Simulation summary

With PBEsol+DMFT, we obtain for Hf3Mn2Ag in P4/mmm, #123 an electronic heat capacity coefficient γ of 16.902 mJ/(mol K²).